PBEsol+DMFT predicts that LuCu6N8 in Fm-3m (on the lattice of LuCu6O8) has an electronic heat capacity coefficient γ of 37.23 mJ/(mol K²). PBEsol+DMFT gives RuRh5 in P2/m an electronic heat capacity coefficient γ of 18.702 mJ/(mol K²). r2SCAN+rVV10 predicts that SrPb2Sb2 in R-3m has an energy above hull of 0.0 meV/atom, a cohesive energy of 3.30 eV/atom, a states at Fermi level of 0.008 per eV per atom, an unenhanced Sommerfeld coefficient of 0.090 mJ/(mol K²), a density of 7.18 g/cm³ and a formation energy with spin-orbit coupling of -0.529 eV/atom. r²SCAN gives double perovskite LiBa2ReO6 in Fm-3m a vibrational entropy (50 K) of 23 J/(mol K), a vibrational entropy (100 K) of 73 J/(mol K), a vibrational entropy (200 K) of 165 J/(mol K), a vibrational entropy (298 K) of 238 J/(mol K), a vibrational entropy (600 K) of 392 J/(mol K) and a vibrational entropy (1000 K) of 514 J/(mol K). r²SCAN predicts that Ca5Al in Pnma has an energy above hull of 39 meV/atom, a cohesive energy of 2.41 eV/atom, a states at Fermi level of 0.66 per eV per atom, an unenhanced Sommerfeld coefficient of 9.36 mJ/(mol K²) and a density of 1.64 g/cm³. r²SCAN gives ordered ZnGa4.5Al0.5 in P4/mmm an energy above hull of 151 meV/atom, a cohesive energy of 2.52 eV/atom, a states at Fermi level of 0.38 per eV per atom, an unenhanced Sommerfeld coefficient of 5.46 mJ/(mol K²) and a density of 6.22 g/cm³. PBEsol+DMFT gives MnCoP4 in P2/m an electronic heat capacity coefficient γ of 12.918 mJ/(mol K²). r²SCAN predicts that K3Tl3SnO8 in R-3m has a vibrational entropy (50 K) of 42 J/(mol K), a vibrational entropy (100 K) of 125 J/(mol K), a vibrational entropy (200 K) of 279 J/(mol K), a vibrational entropy (298 K) of 398 J/(mol K), a vibrational entropy (600 K) of 639 J/(mol K) and a vibrational entropy (1000 K) of 825 J/(mol K).